Simulation summary

CsPdO6I(11-20) surface [P312, No. 149], 7.7 Å thick film / HSE06 / surface ionization potential (IP) 7.1 eV
ZrGe2O6 [P-31m, No. 162] / HSE06 / smallest HSE06 direct gap between the first and second conduction bands near the band edge (up to 5 eV) 0.03 eV
HfNb2Au [P4mm, No. 99] / r²SCAN / formation energy -0.2 eV/atom
Ca3IrO6 [P21/c], at 300 K / r²SCAN / median phonon MFP for thermal transport 24 nm / median group velocity of heat-carrying phonons 3.1 km/s / median heat-carrier lifetime 6.5 ps
Y3AuGa3Ge2 [P-62m, No. 189] / r²SCAN / unscreened Drude plasma energy 3.64 eV / lowest of the three principal unscreened plasma energies 3.18 eV / lowest-energy plasmon 14.68 eV / opaque-surface solar absorptance α_sol 43 % / T_lum (film thickness 10 nm) 18 % / bandwidth of hyperbolic dispersion 0.00 eV
MoZnSn4 [I4/mcm, No. 140] / r²SCAN / Sn 5p orbital occupancy per atom 2.6 / tin 5p band centre (filled states only, Fermi level at zero) -3.08 eV
AgZnMn4Se8 [F-43m, No. 216] / r²SCAN / phonon cut-off frequency ν_max 258 cm⁻¹ / arithmetic mean of the phonon frequencies 143 cm⁻¹ / Debye temperature from the mean lattice vibrational frequency 274 K / max. phononic bandgap width 15 cm⁻¹ / zero-point vibrational energy 26.5 meV atom⁻¹ / gravimetric heat capacity at constant volume (298 K) 0.325 kJ/(kg K)
Bi2In4S9 [P-3c1, No. 165] / r²SCAN / splitting of the top two valence bands 0.00 eV
Mg2CdO3 [P-3m1, No. 164], temperature: 300, mass of: Cd, mass: 38.1 / Boltzmann equation in r2SCAN, with Cd's mass set to 38.1 / average lattice thermal conductivity at 300 K (BTE, r2SCAN) with the atomic mass of one element changed 16.46 W m⁻¹ K⁻¹ / largest eigenvalue of κ_lat (r2SCAN, phonon BTE, T = 300 K, one element's mass altered) 16.68 W m⁻¹ K⁻¹ / r2SCAN BTE phonon thermal conductivity κph in the direction of poorest heat conduction at 300 K, with one element assigned a different mass 16.03 W m⁻¹ K⁻¹ / κL,max/κL,min at 300 K (r²SCAN, BTE, mass of one element modified) 1.04 / direction-averaged κL at 300 K without isotope scattering (r2SCAN phonon BTE, modified atomic mass for one element) 17.12 W m⁻¹ K⁻¹ / mean phonon Γ/ω at 300 K (r2SCAN BTE, atomic mass of one species altered) 1.42 %
MoW2N3 [R32] / r²SCAN / formation energy -0.3 eV/atom
Ba8In2Ga [C2/m, No. 12] / r²SCAN / single-crystal elastic constant C44 11.6 GPa / single-crystal elastic constant C55 6.7 GPa / single-crystal elastic constant C66 11.8 GPa / single-crystal elastic constant C15 -3.0 GPa / single-crystal elastic constant C25 -0.2 GPa / single-crystal elastic constant C35 -0.3 GPa
MnAl3 [P-1, No. 2] / r²SCAN / bulk modulus B0 83 GPa
MnNi6Ir2 [P-1, No. 2] / r²SCAN / nearest-neighbour Ni–Ni distance 2.43 angstrom / nearest-neighbour bond length d(Ni–Ir) 2.51 angstrom / nearest-neighbour bond length d(Mn–Ni) 2.56 angstrom
Zr2Pd2InSb [I-42d, No. 122] / r²SCAN / mh* (ab plane) 0.95 m_0 / mh* (∥ c) 1.2 m_0
Ca6Bi2AsP [P2_1/c, No. 14], C-for-P substitution (CP) / HSE06 (remark: further charges may be stable) / (0/−) acceptor level above the valence band 0.61 eV / (0/−) acceptor level below the conduction band 0.76 eV
zinc-blende gallium arsenide, H diffusing interstitially, q = +1 / HSE06 / 3D migration barrier 0.69 eV
Zr4PSe5 [C2/m, No. 12] / r²SCAN / Zr 4d orbital occupancy per atom 2.9 / P 3p orbital occupancy per atom 3.8 / phosphorus 3p band centre (filled states only, Fermi level at zero) -4.39 eV / Se 4p orbital occupancy per atom 4.5 / selenium 4p band centre (filled states only, Fermi level at zero) -3.35 eV
AgScSe2 [Fd-3m, No. 227] / r²SCAN / formation energy -1.2 eV/atom
tetradymite Bi2Te2S, missing S atom (VS) / DD-RSH-CAM (remark: further charges may be stable) / (2+/+) double donor level above the valence band 0.65 eV / (2+/+) double donor level below the conduction band 0.00 eV / (+/0) donor level above the valence band 0.65 eV / (+/0) donor level below the conduction band 0.00 eV
LaMgNiGa2 [Imm2, No. 44] / r²SCAN / zz component of the La electric-field-gradient tensor in its principal axis system 11.6 ×10²¹ V/m² / EFG asymmetry parameter η at the La site 0.29 / magnitude of CQ(La) 57.6 MHz / highest nuclear quadrupole resonance frequency of lanthanum 12.2 MHz / zz component of the Mg electric-field-gradient tensor in its principal axis system 0.63 ×10²¹ V/m² / EFG asymmetry parameter η at the Mg site 0.76
CsTlCaBrI3 [Imm2, No. 44] / r²SCAN (remark: doubtful) / hole eff. mass (directional harmonic avg.) 2.865 m_0
Y3Ni6Al2 [Im-3m, No. 229], Sn-for-Al substitution (SnAl), 1 out of 8 / r²SCAN / substitution energy E_sub 0.4 eV
SbPoBr [P3m1] / HSE06 / computed direct band gap 0.65 eV / computed E_gap with SO coupling 0.00 eV
BaAl4Se7 [Pmn2_1, No. 31] / r2SCAN+rVV10 / electron effective mass along the a axis 0.20 m_0 / electron effective mass along c 0.86 m_0 / effective mass of electrons along the crystallographic b axis 1.5 m_0